crystal  space group  case  functional  result
Sr<sub>2</sub>Ta<sub>2</sub>O<sub>7</sub> (strontium pyrotantalate)  Cmcm  electrons in the conduction band  r²SCAN + spin-orbit coupling  highest power factor over relaxation time (300 K) 4.3 ×10¹⁰ W/(m K² s); highest power factor over relaxation time (600 K) 9.0 ×10¹⁰ W/(m K² s); highest power factor over relaxation time (900 K) 18 ×10¹⁰ W/(m K² s)
FK<sub>3</sub>O<sub>4</sub>Se  I4/mcm  O interstitial  r²SCAN with HSE06 band edges  transition level above valence band (+1/0) 1.59 eV; transition level below conduction band (+1/0) 4.62 eV; transition level above valence band (0/-1) 3.75 eV; transition level below conduction band (0/-1) 2.46 eV; transition level above valence band (-1/-2) 5.04 eV; transition level below conduction band (-1/-2) 1.18 eV
BiPdSr  P6<sub>3</sub>/mmc  -  r²SCAN+rVV10  nearest neighbours (Pd–Bi) 2.69 Å; nearest neighbours (Sr–Pd) 3.51 Å
B<sub>4</sub>Ca<sub>2</sub>NiRh<sub>4</sub>  Fmmm  -  r2SCAN  mean Bader basin volume (Ca) 12.4 Å³; mean Bader basin volume (Ni) 13.1 Å³; mean Bader basin volume (Rh) 17.1 Å³; mean Bader basin volume (B) 9.3 Å³